Formula, Symmetry, Functional, Result
hafnium titanate, "I4_1/a, #88", r2SCAN meta-GGA, cell volume V 254.6 Å³; number of atoms in the cell 24; volume per atom 10.61 Å³
HfCrCo, Imma, r2SCAN meta-GGA, volume of the conventional unit cell 173.2 Å³; number of atoms in the cell 12
Al1 C4 Ga3 Lu4, "Cm, #8", r2SCAN meta-GGA, volume of the conventional unit cell 361.8 Å³; number of formula units Z 2
Ca1 Ge1 Si1 Zn2, "I-4m2, #119", DFT (PBEsol), volume of the unit cell 183.1 Å³; number of atoms in the cell 10
Ge1 Pt1 V1, "P2_1/m, #11", DFT-LDA, unit cell volume (6 atoms) 84.21 Å³
B1 Mg2, "Pnma, #62", DFT (PBEsol), unit cell volume 178.1 Å³; number of formula units Z 4
AuIn, P4/mmm, revPBE+D3(BJ), unit cell volume (Z = 1) 39.78 Å³; volume per atom 19.89 Å³
boron monoselenide, "R-3m, #166", HSE06+D3, cell volume (hexagonal axes) 196.7 Å³; number of atoms in the cell 12; volume per atom 16.39 Å³
O6 Si2 Sn1, "C222, #21", rigid-ion Morse (force field), cell volume (Z = 2) 302.6 Å³
WMoRhAg, Pmmm, DFT-LDA, volume of the unit cell (Z = 1) 58.76 Å³; volume per atom 14.69 Å³
MnZnGa4O8, F-43m, DFT (PBEsol), conventional cell volume 592.1 Å³; number of formula units Z 4
ScTaOs2, Fm-3m, DFT (PBEsol), cell volume V 252.2 Å³; number of atoms in the cell 16